Simulation summary

Ti₂P in P6̄2m; r²SCAN; volume of the unit cell (9 atoms) 132.2 Å³